Calculated properties

| Formula | Space group | Theory | Result |
|---|---|---|---|
| VW2MoSi8 | Cmmm | SCAN | volume of the conventional unit cell 315.2 Å³; number of formula units Z 2 |
| D022 NbPd3 | - | PBE | volume of the conventional unit cell 124.6 Å³; number of formula units Z 2 |
| orthorhombic HfZrSe10 (hafnium zirconium selenide) | Amm2 | optPBE-vdW | volume of the conventional unit cell 659.0 Å³; number of formula units Z 2 |
| hexagonal W-Pb compound WPb2 | P6_222 | CHGNet 0.3.0 (machine-learned potential) | volume of the conventional unit cell (Z = 3) 213.5 Å³ |
| quartz-type GaPO4 | - | r²SCAN+rVV10 | volume of the conventional unit cell (Z = 3) 224.3 Å³; volume per atom 12.46 Å³ |
| monoclinic Sn4Ge2Si3C3 | Cm | optPBE-vdW | volume of the conventional unit cell (24 atoms) 490.1 Å³ |
| trigonal Pb3Ge3S2Se4 | P-3m1 | HSE06 | volume of the conventional unit cell 298.1 Å³; number of atoms in the cell 12 |
| monoclinic ZnTa2O6 (zinc tantalum oxide) | C2 | PBE | volume of the conventional unit cell (18 atoms) 231.2 Å³; volume per atom 12.84 Å³ |
| orthorhombic Co-Cu-Al compound CoCuAl2 | Pmc2_1 | PET-OMat-S (machine-learned potential) | volume of the conventional unit cell (8 atoms) 101.7 Å³ |
| trigonal Pd6S (palladium sulfide) | P-31c | r2SCAN | volume of the conventional unit cell 214.6 Å³; number of formula units Z 2; volume per atom 15.33 Å³ |
| orthorhombic Gd-Ir-Pt compound GdIr3Pt2 | Cmmm | HSE06 | volume of the conventional unit cell (Z = 2) 208.6 Å³; volume per atom 17.38 Å³ |
| orthorhombic Zr-Ta-Rh compound Zr2TaRh | Cmmm | r²SCAN+D3(BJ) | volume of the conventional unit cell (Z = 2) 149.1 Å³ |
| tetragonal Hf-V-Bi compound HfVBi | I4/mmm | r2SCAN | volume of the conventional unit cell 258.4 Å³; number of atoms in the cell 12 |
| tetragonal BaRa2PbF8 (barium radium lead fluoride) | P4/mmm | PET-MAD-S 1.6 (machine-learned potential) | volume of the conventional unit cell 244.2 Å³; number of atoms in the cell 12 |
| Ga3InAsSb2P | Pm | PET-OMAD-S (machine-learned potential) | volume of the conventional unit cell 208.5 Å³; number of atoms in the cell 8; volume per atom 26.06 Å³ |
| tetragonal OsO4 (osmium oxide) | I-42m | r²SCAN+D3(BJ) | volume of the conventional unit cell 155.4 Å³; number of atoms in the cell 10 |
| orthorhombic SrSmNi2O5 (strontium samarium nickel oxide) | Pmma | PBE+U | volume of the conventional unit cell (18 atoms) 229.3 Å³; volume per atom 12.74 Å³ |
| CuAu-ordered InGaSb2 | - | PBE | volume of the conventional unit cell 134.5 Å³; number of formula units Z 1 |
| cubic Sc-Pd-Zn-Sn compound ScPdZnSn | F-43m | HSE12s+SOC | volume of the conventional unit cell (Z = 4) 286.5 Å³ |
| Sr4MoRuO8 | Cmmm | PBE | volume of the conventional unit cell 394.1 Å³; number of atoms in the cell 28 |
| orthorhombic Ag-Cu-Sn compound Ag3Cu3Sn2 | Pmm2 | r2SCAN | volume of the conventional unit cell (Z = 1) 132.8 Å³ |
| monoclinic Ba2O(OH)2 | C2/m | r2SCAN | volume of the conventional unit cell (Z = 2) 214.6 Å³ |
| tetragonal Sc-Ir-Cu compound Sc4IrCu3 | P4/mmm | AM05 | volume of the conventional unit cell 132.3 Å³; number of formula units Z 1 |
| Y3Ag3ZrSe8 | R-3m | r²SCAN+rVV10 | volume of the conventional unit cell (hexagonal axes, 45 atoms) 1120 Å³ |
| rhombohedral AgF3 (silver fluoride) | R-3c | PBE | volume of the conventional unit cell (hexagonal axes) 404.9 Å³; number of atoms in the cell 24 |
| KCu(CO3)F | Pmc21 | r2SCAN | volume of the conventional unit cell 179.8 Å³; number of atoms in the cell 14 |
| hexagonal Ta-Cu compound Ta4Cu3 | P6/mmm | PBEsol | volume of the conventional unit cell (7 atoms) 104.2 Å³ |
| rhombohedral Cs6Rb2AuTl6In5 | R-3c | r²SCAN+rVV10 | volume of the conventional unit cell (hexagonal axes) 5027 Å³; number of atoms in the cell 120 |
| orthorhombic Ga2Al2As3Sb | Cmm2 | GFN1-xTB (tight binding) | volume of the conventional unit cell 382.5 Å³; number of formula units Z 2 |
| hexagonal GeSi3 | P-6m2 | LDA | volume of the conventional unit cell 162.4 Å³; number of formula units Z 2; volume per atom 20.30 Å³ |
| triclinic Nb2N2SO | P-1 | r²SCAN+D3(BJ)-ATM | volume of the conventional unit cell (Z = 2) 146.4 Å³ |
| hexagonal Cd4HgSe5 (cadmium mercury selenide) | P6_3mc | LDA | volume of the conventional unit cell 553.6 Å³; number of formula units Z 2; volume per atom 27.68 Å³ |